First-principles data

Ca2CdAs2 in Cmc21 | r²SCAN+rVV10 | conventional cell volume 501.2 Å³ | number of formula units Z 4
Zn2SSe in P3m1, trigonal | PBE+SOC | volume of the unit cell 87.36 Å³ | number of formula units Z 1
Be2ZnCu3 in P-3m1 | GGA-PBEsol | unit cell volume (6 atoms) 63.26 Å³
ScAgSe2 in P4/mmm, tetragonal | GGA-PBE | unit-cell volume (Z = 1) 86.01 Å³ | volume per atom 21.50 Å³